DFT results

crystal & case & theory & remark & defect U_eff, charge state 0 [eV] \\
\hline
amorphous Al$_{42.86}$N$_{14.29}$O$_{42.86}$ (at.%) & antisite O on the N site, mean over sites & HSE & this method failed its lab check in oxides; a learned potential made the glass; only 1 of 6 sites gave a value & -0.33 \\